Calculations on Mg2Ag3Zn (R-3m) with DFT (PBE) yield a cell volume (hexagonal axes) of 338.1 Å³ and a number of formula units Z of 3.